First-principles data

We ran r2SCAN on NaPbP in P6₃mc (remark: without LO-TO splitting) and found that its maximum zone-center phonon frequency (no LO-TO splitting) is 288 cm-1.

When Na₃PtH₄ in Pmmm is calculated with r2SCAN with the coupling to phonons, the Sommerfeld constant γ from r2SCAN is 1.61 mJ/(mol K²).

When GaAl2 in I4/mmm is calculated with r2SCAN, the E_f is 0.04 eV per atom.

When antifluorite Li₂S is calculated with PBEsol, the lowest zone-centre optic mode frequency (negative when imaginary) is 338.0 cm-1, the lattice thermal conductivity at 300 K, averaged over x, y and z is 13.43 W/m-K and the isotopically pure lattice thermal conductivity κ_pure at 300 K, averaged over x, y and z is 14.00 W/m-K.